Q: What does DFT-PBEsol give for the PrTlTe₂(112̄0) surface (space group R3̄m, #166) (4.5-Å-thick slab)?
A: The mean distance to the closest neighbouring atom is 3.058 Å, the separation of the film's two opposite outermost atomic planes is 2.261 Å and the shortest interatomic distance d_min is 3.001 Å.

Task: estimate the DFT-r2SCAN result for Al₅PAs₄ (space group R3m, #160) (lattice parameters set to Ga₅PAs₄ values).
Answer: mean distance to the closest neighbouring atom 2.424 Å and average nearest-neighbor distance at the 4-coordinate Al site 2.435 Å